Fe2Se3O12 (R-3) by r²SCAN+U → iron 3d occupation number per atom 5.6, mean energy of the filled iron 3d states measured from the valence band edge -5.58 eV, selenium 4p occupation number per atom 1.4, mean energy of the filled selenium 4p states measured from the valence band edge -5.43 eV, oxygen 2p occupation number per atom 4.9, mean energy of the filled oxygen 2p states measured from the valence band edge -2.32 eV
Sc-Ni-Ga compound Sc2NiGa5 (I4/mmm) by r²SCAN → bare plasma frequency ωpl 4.08 eV, Fermi velocity vF (rms) 5.44 ×10⁵ m/s, figure of merit ρ0λ 17.5 ×10⁻¹⁶ Ω m², minimum unscreened plasma frequency 3.44 eV, ωp,max 4.36 eV, ρ0λ along the best axis 15.1 ×10⁻¹⁶ Ω m²